First-principles data

formula; symmetry; theory; result
NbPt2; Cmcm; r2SCAN+SOC; "unit-cell volume 193.9 Å³; number of formula units Z 4"
Al2In3N3P2; R3m; r2SCAN+SOC; "unit cell volume (hexagonal axes) 512.8 Å³; number of formula units Z 3"
B1 BaSe; -; PBEsol; unit cell volume (8 atoms) 282.0 Å³
Al3Ge2; P4/mbm; PBEsol; cell volume V (Z = 2) 176.8 Å³
MoTaNb; I4mm; SevenNet-l3i5 (machine-learned potential); "cell volume V 104.8 Å³; number of formula units Z 2"
wurtzite GaSb; -; PBE+D3(BJ); "unit-cell volume (Z = 2) 115.2 Å³; volume per atom 28.79 Å³"
wurtzite GaAs; P63mc; HSE03; unit cell volume (Z = 2) 92.15 Å³
wülfingite (ZnO2H2); -; r2SCAN+rVV10; unit cell volume (20 atoms) 205.6 Å³
In2Mg3O6; R3m; r2SCAN; "cell volume V (hexagonal axes) 420.5 Å³; number of atoms in the cell 33; volume per atom 12.74 Å³"
WTaSe4; Pmma; r2SCAN+rVV10; volume of the unit cell (12 atoms) 256.9 Å³
ZrTiFe4Zn40; F-43m; SevenNet-0 (machine-learned potential); unit cell volume (184 atoms) 2688 Å³
Ca10MgCd; I4/mmm; PBEsol; "unit cell volume (24 atoms) 878.1 Å³; volume per atom 36.59 Å³"